Q: What does GGA-PBEsol give for ScC (scandium monocarbide) (space group C2/c)?
A: The ωln is 31.1 meV, the defect-free London length λL is 116 nm, the superconducting coherence length in the clean limit is 56 nm, the spread of SC gap Δ(k) over the FS is 22 % and the product λ⟨ω²⟩ of EPC constant and mean square phonon frequency is 945 meV².